Computed values

Within r2SCAN with HSE06 band edges, substitutional Cl on the O site (ClO) in monoclinic La₃SbO₃ (space group C2/m, #12) (4i site at (0.06, 0, 0.2)) is found to have a zero-phonon transition energy for electron capture by the q = +1 defect of 0.86 eV, a Franck-Condon shift d_FC for capture of an electron by a center of charge +1 of 0.56 eV, a mean phonon energy of the q → q − 1 electron-capture transition with q = +1 of 20 meV, a S (Huang–Rhys, lower bound) for e⁻ capture at q = +1 of 27.8 and a classical energy barrier to non-radiative electron capture by the defect in charge state +1 of 0.04 eV.
A Cd-site vacancy (VCd) in cubic Zn₃CdS₄ (space group P4̄3m, #215) was studied in r2SCAN with HSE06 band edges (remark: further charges may be stable), where its zero-phonon transition energy for electron capture by the q = -1 defect equals 1.65 eV, its Franck-Condon shift d_FC for capture of an electron by a center of charge -1 equals 0.48 eV, its mean phonon energy of the q → q − 1 electron-capture transition with q = -1 equals 23 meV, its S (Huang–Rhys, lower bound) for e⁻ capture at q = -1 equals 20.9, its classical energy barrier to non-radiative electron capture by the defect in charge state -1 equals 0.71 eV and its emission maximum assuming radiative electron capture by a center of charge -1 equals 1.17 eV.
Substitutional Mg on the Y site (MgY) in trigonal YTbRb₂O₄ (space group P3̄m1, #164) was studied in r2SCAN with HSE06 band edges, where its zero-phonon transition energy for electron capture by the q = 0 defect equals 3.96 eV, its Franck-Condon shift d_FC for capture of an electron by a center of charge 0 equals 1.19 eV, its mean phonon energy of the q → q − 1 electron-capture transition with q = 0 equals 46 meV, its S (Huang–Rhys, lower bound) for e⁻ capture at q = 0 equals 26.1, its classical energy barrier to non-radiative electron capture by the defect in charge state 0 equals 1.61 eV and its emission maximum assuming radiative electron capture by a center of charge 0 equals 2.77 eV.
Within r2SCAN+rVV10 with HSE06 band edges, a Cd self-interstitial (Cdᵢ) in monoclinic ZnCd₂Te₃ (space group Cc, #9) (remark: further charges may be stable) is found to have a ZPL (h⁺ capture at q = +1) of 1.33 eV, an E_rel (h⁺ capture at q = +1) of 0.39 eV, an E_em (radiative h⁺ capture, initial charge +1) of 0.95 eV and an emission FWHM at 300 K for hole capture in charge state +1 of 0.34 eV.
Within r2SCAN with HSE06 band edges, an O-site vacancy (VO) in 2H-CuYO₂ (space group P6₃/mmc, #194) (remark: further charges may be stable) is found to have a zero-phonon transition energy for electron capture by the q = +1 defect of 2.61 eV, a Franck-Condon shift d_FC for capture of an electron by a center of charge +1 of 0.79 eV, a mean phonon energy of the q → q − 1 electron-capture transition with q = +1 of 33 meV, a S (Huang–Rhys, lower bound) for e⁻ capture at q = +1 of 23.8, a classical energy barrier to non-radiative electron capture by the defect in charge state +1 of 1.05 eV and an emission maximum assuming radiative electron capture by a center of charge +1 of 1.82 eV.
Within HSE, substitutional Ta on the Ti site (TaTi) in orthorhombic perovskite TiBaO₃ (remark: further charges may be stable; By its imaginary polar vibration the perfect crystal would distort at 0 K, and these numbers are for the undistorted form) is found to have a ZPL (h⁺ capture at q = 0) of 3.45 eV, an E_rel (h⁺ capture at q = 0) of 0.84 eV, an average phonon energy for hole capture in charge state 0 of 81 meV, a lower bound on the electron–phonon coupling strength (Huang–Rhys S) for hole capture at defect charge 0 of 10.5, a ΔE_b (classical, nonradiative hole capture, q = 0) of 2.01 eV and an E_em (radiative h⁺ capture, initial charge 0) of 2.61 eV.
Substitutional Nb on the Zr site (NbZr) in tetragonal Zr₃HfO₈ (space group I4̄2m, #121) (Wyck. 4d, x/a = 0, y/b = 0.5, z/c = 0.25) was studied in DD-RSH-CAM, where its ZPL (h⁺ capture at q = 0) equals 4.36 eV, its E_rel (h⁺ capture at q = 0) equals 1.19 eV, its average phonon energy for hole capture in charge state 0 equals 72 meV, its lower bound on the electron–phonon coupling strength (Huang–Rhys S) for hole capture at defect charge 0 equals 16.5, its ΔE_b (classical, nonradiative hole capture, q = 0) equals 2.10 eV and its E_em (radiative h⁺ capture, initial charge 0) equals 3.17 eV.
Within r2SCAN with HSE06 band edges, substitutional P on the S site (PS) in rhombohedral Au₃SbS₃ (space group R3c, #161) is found to have a ZPL (h⁺ capture at q = -1) of 1.02 eV, an E_rel (h⁺ capture at q = -1) of 0.18 eV, an average phonon energy for hole capture in charge state -1 of 19 meV, a lower bound on the electron–phonon coupling strength (Huang–Rhys S) for hole capture at defect charge -1 of 9.6, a ΔE_b (classical, nonradiative hole capture, q = -1) of 0.97 eV and an E_em (radiative h⁺ capture, initial charge -1) of 0.84 eV.